First-principles data

[r2SCAN meta-GGA] Cu₂BeSnTe₄ (I4̄, tetragonal): slope of the VB edge energy vs. temperature at T = 300 K in a fixed cell = -0.01 meV/K, fixed-lattice zero-point renormalisation of the valence band edge = 5 meV, fixed-lattice ΔE_VBM(300 K) = 1 meV